Calculated properties

With r2SCAN+rVV10 with dielectric-dependent hybrid r2SCAN band edges, we obtain for a hexagonal AlN(0001)B/hexagonal ZnO(0001)A stack, coincidence cell 3 (remark: this method missed its lab check) a valence band offset ΔE_v (positive if lower in ZnO) of -0.63 eV and a conduction band offset ΔE_c (positive if lower in ZnO) of 2.70 eV. As measured, the interface of AlN with ZnO has a valence band offset of 0.4 eV (in size, film, ZnO grown by plasma-enhanced MBE, XPS) and a conduction band offset of 3.29 eV (in size, XPS).
Calculations on Ca₂Ni₃Ga₅ [Ibam] with DFT-r2SCAN yield a (ρλ)_max (worst transport axis) of 23.2 ×10⁻¹⁶ Ω m² and a spin polarisation of the current of 9 %.
Calculations on Y₂ZrIr₃ [P4/mmm] (under biaxial strain of -2% in the (001) plane) with LAK yield a theoretical energy band gap of 0.00 eV.
Calculations on MnSnTe₂ [R3̄m] with r2SCAN+rVV10 (remark: may be too low, without LO-TO splitting) yield a largest phonon frequency in the Brillouin zone of 164 1/cm.
With DFT-r2SCAN, we obtain for a (112̄2)-oriented surface of CaSiTeO₆ [P312] (outermost layer O, subsurface O) an E_surf of 1.19 J/m^2.
With DFT-PBEsol, we obtain for RbLaO(CO₃) [P6̄m2] a net magnetization of 0.00 μ_B/atom.
Calculations on RbLiWO₄ [I4̄] with DFT-r2SCAN yield an E_form of -2.42 eV atom⁻¹.
With DFT-r2SCAN, we obtain for SiO₂ [I4̄3m] a largest linear electro-optic coefficient of 0.35 pm/V, a maximum n³r of 0.91 pm/V, a maximum n³r/ε with ε along the applied field of 0.29 pm/V and a refractive index n of 1.372. In experiments on SiO2 (quartz, P3121), the refractive index is 1.55 (rounded).